Simulation summary

r²SCAN gives hexagonal KLiBeF₄ (space group P6₃) a vibrational entropy (50 K) of 19.6 J/(mol K), a vibrational entropy (100 K) of 55.3 J/(mol K), a vibrational entropy (200 K) of 116.9 J/(mol K), a vibrational entropy (298 K) of 165.9 J/(mol K), a vibrational entropy (600 K) of 270.2 J/(mol K) and a vibrational entropy (1000 K) of 354.2 J/(mol K).
r²SCAN gives hexagonal Cs₃B₆H₁₂S₄Br (space group P6₃mc) an isochoric heat capacity (50 K) of 120 J/(mol K), an isochoric heat capacity (100 K) of 177 J/(mol K), an isochoric heat capacity (200 K) of 260 J/(mol K), an isochoric heat capacity (298 K) of 333 J/(mol K), an isochoric heat capacity (600 K) of 468 J/(mol K) and an isochoric heat capacity (1000 K) of 549 J/(mol K).
r²SCAN gives monoclinic Zr₅O₂N₅ (space group C2/m) an energy above hull of 58 meV/atom, a cohesive energy of 7.11 eV/atom, a states at Fermi level of 0.09 per eV per atom, an unenhanced Sommerfeld coefficient of 2.4 mJ/(mol K²) and a density of 6.45 g/cm³.
r²SCAN predicts that monoclinic Li₂CrS₃ (space group C2/c) has an energy above hull of 116 meV/atom, a cohesive energy of 3.71 eV/atom, a states at Fermi level of 0.24 per eV per atom, an unenhanced Sommerfeld coefficient of 3.36 mJ/(mol K²) and a density of 2.84 g/cm³.
r²SCAN predicts that monoclinic PdGa₂Sn (space group P2₁/m) has an energy above hull of 143 meV/atom, a cohesive energy of 3.46 eV/atom, a states at Fermi level of 0.35 per eV per atom, an unenhanced Sommerfeld coefficient of 3.32 mJ/(mol K²), a density of 8.12 g/cm³ and a formation energy with spin-orbit coupling of -0.197 eV/atom.
r²SCAN gives La3Cu4Au2 (space group C2/m) an energy above hull of 17 meV/atom, a cohesive energy of 4.27 eV/atom, a states at Fermi level of 0.62 per eV per atom, an unenhanced Sommerfeld coefficient of 13.14 mJ/(mol K²), a density of 8.95 g/cm³ and a formation energy with spin-orbit coupling of -0.480 eV/atom.
PBEsol+DMFT predicts that orthorhombic RhPtCuAl₃ (space group Pmm2) has an electronic heat capacity coefficient γ of 8.292 mJ/(mol K²).
r²SCAN gives orthorhombic Mn₃Ir (space group Cmcm) an energy above hull of 9 meV/atom, a cohesive energy of 4.56 eV/atom, a states at Fermi level of 0.43 per eV per atom, an unenhanced Sommerfeld coefficient of 4.04 mJ/(mol K²), a density of 10.56 g/cm³ and a formation energy with spin-orbit coupling of -0.348 eV/atom. When Mn3Ir (L12 (AuCu3 type), Pm-3m) is measured, the density is 11070 kg/m³, or 11.07 g/cm³.
r²SCAN predicts that cubic CaYCuAg (space group F4̄3m) has an energy above hull of 100 meV/atom, a cohesive energy of 3.42 eV/atom, a states at Fermi level of 0.76 per eV per atom, an unenhanced Sommerfeld coefficient of 7.16 mJ/(mol K²) and a density of 5.51 g/cm³.
PBEsol+DMFT predicts that a (110) slab of tetragonal Co₃Al₂Si (space group P4/mmm) (thickness t = 3.9 Å) has an electronic heat capacity coefficient γ of 48.036 mJ/(mol K²).
PBEsol+DMFT gives rhombohedral Sr₂CoGe (space group R3m) an electronic heat capacity coefficient γ of 13.988 mJ/(mol K²).
r²SCAN gives monoclinic ordered Sr₁.₅Ca₃.₅Au₂ (space group C2/m) an energy above hull of 65 meV/atom, a cohesive energy of 2.89 eV/atom, a states at Fermi level of 0.80 per eV per atom, an unenhanced Sommerfeld coefficient of 13.16 mJ/(mol K²), a density of 4.79 g/cm³ and a formation energy with spin-orbit coupling of -0.503 eV/atom.
r²SCAN gives triclinic ordered Mn₂Ga₀.₅Al₀.₅ (space group P1̄) an energy above hull of 33 meV/atom, a cohesive energy of 3.41 eV/atom, a states at Fermi level of 0.61 per eV per atom, an unenhanced Sommerfeld coefficient of 4.35 mJ/(mol K²) and a density of 6.09 g/cm³.
r²SCAN predicts that orthorhombic Sc₃CoAl₅ (space group Amm2) has an energy above hull of 51 meV/atom, a cohesive energy of 4.35 eV/atom, a states at Fermi level of 0.46 per eV per atom, an unenhanced Sommerfeld coefficient of 9.72 mJ/(mol K²) and a density of 3.45 g/cm³.
r²SCAN predicts that trigonal SrMgPt₂Ga₂ (space group P3̄m1) has an energy above hull of 0.0 meV/atom, a cohesive energy of 4.31 eV/atom, a states at Fermi level of 0.38 per eV per atom, an unenhanced Sommerfeld coefficient of 5.40 mJ/(mol K²), a density of 8.80 g/cm³ and a formation energy with spin-orbit coupling of -0.866 eV/atom.
PBEsol+DMFT gives orthorhombic La₂YTi (space group Pmmm) (using the La₂YSc cell parameters) an electronic heat capacity coefficient γ of 19.200 mJ/(mol K²).
PBEsol+DMFT gives orthorhombic Nb₃Pd (space group Cmmm) an electronic heat capacity coefficient γ of 9.184 mJ/(mol K²).
r²SCAN predicts that Cu2AsS3 (space group Cc) has an energy above hull of 90 meV/atom, a cohesive energy of 3.47 eV/atom, a states at Fermi level of 0.68 per eV per atom, an unenhanced Sommerfeld coefficient of 9.60 mJ/(mol K²) and a density of 4.41 g/cm³.
PBEsol+DMFT predicts that MoAs (space group P-6m2) has an electronic heat capacity coefficient γ of 2.396 mJ/(mol K²).
PBEsol+DMFT gives orthorhombic AgCu₂O₄ (space group Imma) an electronic heat capacity coefficient γ of 12.264 mJ/(mol K²).
PET-OMat, harmonic, on a structure that the potential relaxed and DFT didn't predicts that orthorhombic Y₂HfSi (space group Pbcm) has a ratio of the lowest phonon gap's upper edge to its lower (1 if there is no gap) by a learned potential of 1.3, a zero-point energy by a learned potential of 26.4 meV per atom and a vibrational entropy at 298 K by a learned potential of 151.6 J/(mol K).
first-order quasi-harmonic phonons in HSE06 (with r²SCAN's k-mesh correction) gives trigonal Mg₂CdO₃ (space group P3̄m1) a Reuss bulk modulus at 300 K by HSE06 of 147.8 GPa, a mean linear thermal expansion from 300 to 1000 K by HSE06 of 14.0 10⁻⁶/K, a mean linear thermal expansion at 300 K by HSE06 of 12.1 10⁻⁶/K, a mean Grüneisen parameter at 300 K by HSE06 of 1.75, a heat capacity at constant pressure at 300 K by HSE06 of 123.0 J/(mol K) and a thermal pressure coefficient at 300 K by HSE06 of 5.49 MPa/K.
r²SCAN predicts that orthorhombic Zr₃BN (space group Cmcm) has an energy above hull of 74 meV/atom, a cohesive energy of 6.68 eV/atom, a states at Fermi level of 0.54 per eV per atom, an unenhanced Sommerfeld coefficient of 6.30 mJ/(mol K²) and a density of 6.60 g/cm³.
r²SCAN+rVV10 gives trigonal Mn₂PtTe₆ (space group P3̄1m) an energy above hull of 28 meV/atom, a cohesive energy of 3.51 eV/atom, a states at Fermi level of 0.38 per eV per atom, an unenhanced Sommerfeld coefficient of 8.01 mJ/(mol K²), a density of 7.56 g/cm³ and a formation energy with spin-orbit coupling of -0.381 eV/atom.